DFT results

Within DFT-r2SCAN, the 3d core orbital of samarium in Sm2SiO4Se (No. 57) (reference: fcc samarium, in space group 225) is found to have a binding energy shift of 1.81 eV, an initial state part of the shift of -0.23 eV and a screening part of the shift of 2.04 eV.